First-principles data

With DFT-r2SCAN, we obtain for KRb2AsBr6 (Fm-3m, cubic) a volume of the unit cell (40 atoms) of 1493 Å³. Calculations on YbLiSb (Pnma, orthorhombic) with r2SCAN+rVV10 yield a conventional cell volume of 278.5 Å³ and a number of atoms in the cell of 12. With DFT-PBE, we obtain for ullmannite-type PdSbS (P213) a conventional cell volume (Z = 4) of 246.6 Å³. With DFT-r2SCAN, we obtain for Ge2BiSb3Te8 (Pm, monoclinic) a volume of the unit cell (Z = 1) of 443.6 Å³.